First-principles data

La₂AsPO₈ (#82) / HSE06 / unit-cell volume: 307.7 Å³ / number of atoms in the cell: 24 / volume per atom: 12.82 Å³
Zr₆FeIn₂ (#189) / PBEsol / unit-cell volume: 186.8 Å³ / number of formula units Z: 1 / volume per atom: 20.76 Å³
C1b MnNiSb / HSEsol / unit-cell volume (Z = 4): 201.6 Å³
Zn₅AgSi (#123) / PET-OMat-S (machine-learned potential) / unit-cell volume: 114.2 Å³ / number of formula units Z: 1
Ti₂CAs (#194) / HSE06 / unit-cell volume: 104.1 Å³ / number of formula units Z: 2
TmFe₂In (#225) / r2SCAN (remark: doubtful) / unit-cell volume: 280.6 Å³ / number of atoms in the cell: 16 / volume per atom: 17.54 Å³
MgZnCd₂Te₄ (#8) / revPBE0 / unit-cell volume (16 atoms): 542.7 Å³
BaCaHf2O6 (I-42m) / r2SCAN / unit-cell volume (20 atoms): 272.5 Å³